DFT results

| Formula | Symmetry | System | Theory | Remark | Result |
|---|---|---|---|---|---|
| ordered ZnS$_{0.25}$Te$_{0.75}$ | Amm2, No. 38 | - | DFT-LDA | - | lowest optical phonon at the zone centre (negative if imaginary) 41.88 cm⁻¹ |
| ScCr$_5$ | C2/m, No. 12 | - | MACE-MPA-0 (machine-learned potential) | - | lowest optical phonon at the zone centre (negative if imaginary) 108.3 cm⁻¹ |
| BaInGa$_3$ | I$\bar{4}$m2, No. 119 | - | DFT (r2SCAN) | - | lowest optical phonon at the zone centre (negative if imaginary) 50.44 cm⁻¹ |
| TiMo$_3$ | Fm$\bar{3}$m, No. 225 | - | DFT (PBEsol) | - | lowest optical phonon at the zone centre (negative if imaginary) 208.9 cm⁻¹ |
| RuCoAl | Cmcm, No. 63 | under biaxial strain of -1.6% in the (001) plane | DFT (r2SCAN) | - | lowest optical phonon at the zone centre (negative if imaginary) 61.43 cm⁻¹ |
| BaSrSn$_2$N$_4$ | I$\bar{4}$, No. 82 | +1% axial strain in the [110] direction | DFT (r2SCAN) | - | lowest optical phonon at the zone centre (negative if imaginary) 104.9 cm⁻¹; mean electronic relative permittivity 6.073; long-wavelength refractive index (mean over directions) 2.464 |
| Pb3SiGe4 | Amm2 | - | DFT (r2SCAN) | metallic, and in good metals electrons carry most of the heat; the lattice part leaves out scattering by electrons, so may be too high | lowest optical phonon at the zone centre (negative if imaginary) 23.61 cm⁻¹; mean lattice thermal conductivity at 300 K 5.194 W/(m K); mean lattice thermal conductivity at 300 K with a single isotope of each element 5.322 W/(m K) |
| SnGe | P-3m1 | at 2 GPa | DFT (PBEsol) | - | lowest optical phonon at the zone centre (negative if imaginary) 27.45 cm⁻¹ |
| LaGeN$_2$F | Cmcm, No. 63 | -0.8% axial strain in the [100] direction | DFT (PBEsol) | - | lowest optical phonon at the zone centre (negative if imaginary) -33.15 cm⁻¹ |
| D022 TiAl$_3$ | - | - | DFT (r2SCAN) | - | lowest optical phonon at the zone centre (negative if imaginary) 206.0 cm⁻¹ |
| Sc2Hf2O5Se2 | I4/mmm | - | MACE-MPA-0 (machine-learned potential) | - | lowest optical phonon at the zone centre (negative if imaginary) 46.81 cm⁻¹ |
| HfPbO$_4$ | Pmmm, No. 47 | - | DFT (r2SCAN) | - | lowest optical phonon at the zone centre (negative if imaginary) 47.35 cm⁻¹; mean lattice thermal conductivity at 300 K 14.09 W/(m K); mean lattice thermal conductivity at 300 K with a single isotope of each element 14.13 W/(m K) |